DFT results

Ba3Mg2P4 (C2/m) / r2SCAN+rVV10 / C46 6.0 GPa
trigonal LiRaPO4 (P31c, trigonal) / HSE06 / computed band gap 6.06 eV
orthorhombic CaAl2Se2S2 (Cccm, orthorhombic) / r2SCAN / highest polar longitudinal optical phonon frequency 487 1/cm
triclinic BaSr3Bi4O12 (P1, triclinic) / HSE06 with spin–orbit coupling / intrinsic Seebeck coefficient along the direction of highest electrical conductivity at 600 K -231 uV/K / intrinsic Seebeck coefficient along the direction of highest electrical conductivity at 900 K -194 uV/K / Seebeck coefficient α without doping (second most conductive axis, T = 600 K) -263 uV/K / Seebeck coefficient α without doping (second most conductive axis, T = 900 K) -168 uV/K / intrinsic thermopower along the third most conductive direction at 600 K -559 uV/K / intrinsic thermopower along the third most conductive direction at 900 K -320 uV/K
trigonal YAu2Zn2Ga (P-3m1, trigonal) / r2SCAN / bare Drude plasma energy 5.87 eV / lowest bare plasma energy over all polarisations 5.64 eV / lowest plasmon frequency 12.65 eV / localised surface plasmon Q factor (−ε1/ε2) for 633 nm light 0.64 / total solar absorptance of an opaque surface 27 % / light transmittance τv of a 10 nm layer 21 %
orthorhombic CuTiSn2S5 (Cmc2_1, orthorhombic) / r2SCAN+rVV10 / shear elastic modulus 20.8 GPa / elastic modulus (E) 51.8 GPa / Poisson's ratio σ 0.24 / ρ 4.65 g cm⁻³
orthorhombic V2NiPd3 (Pmm2, orthorhombic) / r2SCAN / minimum vanadium–palladium bond distance d_min 2.54 Å / minimum nickel–palladium bond distance d_min 2.60 Å / minimum vanadium–nickel bond distance d_min 2.62 Å
orthorhombic ZnScRhO4 (Imma, orthorhombic), (110) surface, terminated by a half-occupied layer of Zn over 2 O / r2SCAN / unoccupied surface-state depth (Ec − Ess) 0.18 eV / directionally averaged tensile surface stress 0.4 N/m